Simulation summary

Calculations on ZrVC (#12) with PET-OMAD-S (machine-learned potential) yield a unit cell volume (12 atoms) of 163.0 Å³.